Sc4MoWN8 (F222) by optB88-vdW (remark: doubtful: it includes the strain energy of another functional's geometry) => E_mix (ref. Sc2WN4 and Sc2MoN4, both Fddd) 0.149 meV/atom